We ran r2SCAN-L on Ba<sub>4</sub>C<sub>3</sub>F (space group #221) and found that its conventional cell volume (Z = 1) is 194.4 Å³ and its volume per atom is 24.30 Å³.

When BaSrPdAg (space group #38) is calculated with PET-OMat-S (machine-learned potential), the volume of the conventional unit cell (8 atoms) is 256.9 Å³ and the volume per atom is 32.11 Å³.

When CsSc<sub>13</sub>Hf<sub>2</sub>Se<sub>12</sub>S<sub>12</sub> (space group #10) is calculated with r2SCAN+rVV10, the volume of the unit cell is 1072 Å³ and the number of atoms in the cell is 40.

We ran HSE06 on Cu10W8O29 (space group Fmm2) and found that its volume of the unit cell is 2546 Å³ and its number of atoms in the cell is 188.

We ran PET-OMat-S (machine-learned potential) on Nb and found that its unit cell volume is 36.59 Å³ and its number of atoms in the cell is 2.

When Th<sub>2</sub>AsPTe<sub>2</sub> (space group #115) is calculated with GGA-PBEsol, the unit cell volume is 155.8 Å³ and the number of formula units Z is 1.

We ran LC-ωPBE on CdGa<sub>2</sub>S<sub>2</sub>Se<sub>2</sub> (space group #1) and found that its cell volume is 166.0 Å³ and its number of formula units Z is 1.

We ran r²SCAN on InZr3N5 (space group C2/m) and found that its unit cell volume is 1941 Å³ and its number of formula units Z is 16.

We ran GGA-PBEsol on Pt<sub>4</sub>GeSn (space group #187) and found that its unit cell volume is 96.19 Å³ and its number of formula units Z is 1.

We ran r²SCAN on MnP-type PdSi (space group #62) and found that its unit cell volume (8 atoms) is 118.1 Å³ and its volume per atom is 14.76 Å³.

We ran r²SCAN on YThAs<sub>2</sub> (space group #166) and found that its cell volume V (hexagonal axes, 12 atoms) is 311.0 Å³.

When La5Sb4S (space group I4/m) is calculated with r2SCAN+rVV10, the cell volume (20 atoms) is 658.8 Å³ and the volume per atom is 32.94 Å³.

When MgAl<sub>6</sub>SiP<sub>8</sub> (space group #6) is calculated with r²SCAN, the cell volume (Z = 1) is 330.7 Å³ and the volume per atom is 20.67 Å³.

We ran PET-MAD-S 1.6 (machine-learned potential) on Ca<sub>3</sub>Mg<sub>4</sub> (space group #139) and found that its unit cell volume is 428.6 Å³ and its number of formula units Z is 2.

When Co<sub>2</sub>Pt (space group #12) is calculated with PET-OMat-S (machine-learned potential), the unit cell volume (Z = 4) is 151.1 Å³.

When BaNiCu2 (space group R3m) is calculated with GGA-PBEsol, the cell volume V (hexagonal axes, 12 atoms) is 238.5 Å³ and the volume per atom is 19.88 Å³.